Simulation summary

r²SCAN with HSE06 band edges gives a H interstitial defect in hexagonal AgAuIn2O4 in No. 187 (atomic chemical potentials pinned by the products of host decomposition) an E_form (EF at midgap) of 1.62 eV. r²SCAN with HSE06 band edges predicts that a substitutional Al impurity at the Zn site in cubic Zn2Ti3O8 (under the most favorable growth conditions for the defect) (remark: further charges may be stable) has an E_form (EF at midgap) of -0.99 eV. r²SCAN with HSE06 band edges predicts that a substitutional Sb impurity at the Sn site in monoclinic Cu2HgSnSeS3 in No. 8 (under the most favorable growth conditions for the defect) (remark: further charges may be stable) has an E_form (EF at midgap) of 0.52 eV. r²SCAN with HSE06 band edges gives a Hg monovacancy in tetragonal MgHgSi2P4 in No. 82 (under the most favorable growth conditions for the defect) (remark: further charges may be stable) an E_form (EF at midgap) of 1.72 eV. r²SCAN with HSE06 band edges gives a substitutional N impurity at the S site in monoclinic Cu2HgSiTeS3 in No. 8 (lattice site 2a (0.89 0 0.73), growth environment most favourable for its incorporation) (remark: further charges may be stable) an E_form (EF at midgap) of 2.73 eV. r²SCAN with HSE06 band edges gives a substitutional C impurity at the P site in rhombohedral ZnInPS in No. 160 (under the most favorable growth conditions for the defect) an E_form (EF at midgap) of 1.99 eV. r²SCAN with HSE06 band edges gives a S self-interstitial in rhombohedral sodium metathioborate (NaBS2) in No. 167 (under the most favorable growth conditions for the defect) an E_form (EF at midgap) of 0.84 eV. r²SCAN with HSE06 band edges predicts that a Li self-interstitial in rhombohedral Cs2LiAl3F12 in No. 166 (under the most favorable growth conditions for the defect) (remark: further charges may be stable) has an E_form (EF at midgap) of -0.99 eV. r²SCAN+rVV10 with HSE06 band edges gives a Cd monovacancy in rhombohedral CdAlAsSe in No. 160 (under the most favorable growth conditions for the defect) (remark: further charges may be stable) an E_form (EF at midgap) of 1.51 eV. r²SCAN with HSE06 band edges predicts that interstitial H in Zr2Pt2GaBi in I-42d (in the growth that favours it most) has an E_form (EF at midgap) of 1.25 eV. r²SCAN with HSE06 band edges predicts that a substitutional N impurity at the S site in stannite-type copper cadmium tin sulphide (under the most favorable growth conditions for the defect) has an E_form (EF at midgap) of 2.87 eV. r²SCAN with HSE06 band edges predicts that a substitutional Mo impurity at the Sn site in cassiterite (tin(IV) oxide) (under the most favorable growth conditions for the defect) (remark: further charges may be stable) has an E_form (EF at midgap) of -0.94 eV.